DFT results

the copper chromium oxide Cu2CrO5 [I41/a, No. 88] was studied in HSE06, where its total spin moment equals 0.00 μB per formula unit.